Calculated properties

Within r²SCAN+D3(BJ), CaCs2Cl4 in I4/mmm, no. 139 is found to have an orientationally averaged electronic relative permittivity εr,∞ of 2.491, an isotropically averaged refractive index n(λ → ∞) of 1.578 and a birefringence n∥ − n⊥ relative to the optic axis of 0.002. VCsOBrCl3 in P1, no. 1 was studied in r²SCAN (remark: doubtful), where its orientationally averaged electronic relative permittivity εr,∞ equals 3.269 and its isotropically averaged refractive index n(λ → ∞) equals 1.808. BiLaNa2Se2S2 in P2/m, no. 10 was studied in GGA-PBEsol, where its orientationally averaged electronic relative permittivity εr,∞ equals 7.155 and its isotropically averaged refractive index n(λ → ∞) equals 2.675. zinc-blende CdS in F-43m was studied in GGA-PBEsol (remark: doubtful), where its orientationally averaged electronic relative permittivity εr,∞ equals 6.470 and its isotropically averaged refractive index n(λ → ∞) equals 2.544. In the lab, it shows an electronic permittivity of 5.27 (zincblende) and a refractive index of 2.5 (hawleyite, at 589 nm). ordered Mg1.5Zn0.5OS in C2, no. 5 was studied in GGA-PBEsol, where its orientationally averaged electronic relative permittivity εr,∞ equals 4.431 and its isotropically averaged refractive index n(λ → ∞) equals 2.105. Within HLE16, Cs3SO4F in P-43m, no. 215 is found to have an orientationally averaged electronic relative permittivity εr,∞ of 2.012, an isotropically averaged refractive index n(λ → ∞) of 1.418 and a birefringence n∥ − n⊥ relative to the optic axis of 0.000. Within LDA, scheelite calcium tungstate is found to have an orientationally averaged electronic relative permittivity εr,∞ of 4.085, an isotropically averaged refractive index n(λ → ∞) of 2.021 and a birefringence n∥ − n⊥ relative to the optic axis of 0.024. Experiment gives CaWO4 (I41/a) an electronic permittivity of 3.5 (single crystal, along c), a refractive index of 1.92 (at 430 nm) and a size of the birefringence of 0.016 (scheelite, at 589 nm, natural). Within GGA-PBEsol, TlHI2 in I4/mcm is found to have an orientationally averaged electronic relative permittivity εr,∞ of 6.064 and an isotropically averaged refractive index n(λ → ∞) of 2.463. Within r²SCAN, ordered HfSn0.5Ge0.5O4 in C222, no. 21 is found to have an orientationally averaged electronic relative permittivity εr,∞ of 3.875 and an isotropically averaged refractive index n(λ → ∞) of 1.968. Ba3SiSe2S2O in Cm was studied in GGA-PBEsol, where its orientationally averaged electronic relative permittivity εr,∞ equals 5.076 and its isotropically averaged refractive index n(λ → ∞) equals 2.253. GaCuLi2F6 in C2/m, no. 12 was studied in GGA-PBEsol, where its orientationally averaged electronic relative permittivity εr,∞ equals 2.404 and its isotropically averaged refractive index n(λ → ∞) equals 1.550. Be5CdS5Se in P3m1, no. 156 was studied in r²SCAN+D3(BJ), where its orientationally averaged electronic relative permittivity εr,∞ equals 5.233, its isotropically averaged refractive index n(λ → ∞) equals 2.288 and its birefringence n∥ − n⊥ relative to the optic axis equals 0.068.